Simulation summary

With r2SCAN meta-GGA, we obtain for BeMg2H6 (space group P-1) a unit cell volume of 170.5 Å³ and a number of atoms in the cell of 18.